Calculated properties

| Formula | Space group | System | Method | Remark | Mean electron effective mass [m_e] |
|---|---|---|---|---|---|
| CO2 phase I | - | P = 1 GPa | rev-vdW-DF2 | - | 0.74 |
| BaBi2O6 | P-31m | - | r²SCAN | - | 0.50 |
| LaInTeO6 | P-31c | - | r²SCAN | - | 0.52 |
| C6H6IN | P21/m | - | rVV10 | doubtful | 4.31 |
| ZnV2O6 | Amm2 | - | r²SCAN | - | 2.10 |
| Cs2TlCl5 | I4mm | [110] axis strained uniaxially by -0.75% | PBEsol | - | 0.60 |
| AgNp4O12 | P-1 | - | r²SCAN | - | 2.90 |
| K3Ac2InS6 | C2/m | - | r2SCAN+rVV10 | - | 0.66 |